Computed values

MnCl2 (manganese chloride) (No. 4), in the CrCl2 lattice by DFT (LDA) → largest spin moment on one atom 4.761 μB
GdGa3O6 (R3), +1.2% uniaxial strain along [0001] by DFT-r2SCAN → largest spin moment on one atom 6.899 μB, energy relative to the unstrained cell 1.039 meV/atom, uniaxial stress, positive in tension 2.570 GPa